First-principles data

[r2SCAN] FeIr₅In₄ in P4/mmm, tetragonal (remark: other calculations of this phase find no net moment): net magnetisation = 4.39 μB per formula unit
[HSE06] L12 TaRh₃: net magnetisation = 0.00 μB per formula unit
[BEEF-vdW] Co₂Pd₄Ni₃ in C2/m, monoclinic (remark: another spin order may be lower): net magnetisation = 6.87 μB per formula unit
[r2SCAN] Y₇Ni₈Zn₁₄ in Fm3̄m, cubic: net magnetisation = 0.00 μB per formula unit